Calculated properties

Q: What does DFT-PBEsol give for ordered In₀.₇₅Al₀.₂₅P₀.₇₅Sb₀.₂₅ (R3m, #160) (shear strain of +1.12% between the [0001] and [11-20] directions)?
A: The elastic strain energy is 0.251 meV/atom and the shearing stress is 0.277 GPa.

Task: estimate the PET-OMAD-S+D3(BJ) (machine-learned potential) result for H₄NBr phase III (+1.5% [100] uniaxial strain, lateral dimensions fixed).
Answer: elastic strain energy 0.222 meV/atom and uniaxial stress (tension positive) 0.411 GPa

Q: What does DFT-PBEsol give for ordered In₀.₂₅Ga₀.₂₅Al₀.₅N (R-3m, #166) (uniaxially strained by -2% along [0001])?
A: The elastic strain energy is 6.198 meV/atom and the uniaxial stress (tension positive) is -10.12 GPa.

Task: estimate the DFT-r2SCAN result for Ti₃Te₄ (R-3, #148) (+1% biaxial strain parallel to (0001)).
Answer: elastic strain energy 0.697 meV/atom and average in-plane normal stress (+ tensile, − compressive) 0.387 GPa

Q: What does DFT-PBEsol give for Ba2BiTaO6 (R-3) (+3.6% shear strain between [1-100] and [0001])?
A: The elastic strain energy is 1.857 meV/atom and the shearing stress is 1.528 GPa.

Task: estimate the DFT-r2SCAN result for ordered Cd₀.₂₅Zn₀.₇₅S₀.₇₅Te₀.₂₅ (P3m1, #156) (uniaxially strained by +1.5% along [1-100]).
Answer: elastic strain energy 1.153 meV/atom and uniaxial stress (tension positive) 1.064 GPa

Q: What does rev-vdW-DF2 give for HgO (P3₂21, #154) (uniaxially strained by -1% along [11-20])?
A: The elastic strain energy is 0.271 meV/atom and the uniaxial stress (tension positive) is -0.398 GPa.

Q: What does DFT-HSE06 give for zircon-type HfSiO₄ (uniaxially strained by -1% along [001])?
A: The elastic strain energy is 1.502 meV/atom and the uniaxial stress (tension positive) is -4.352 GPa.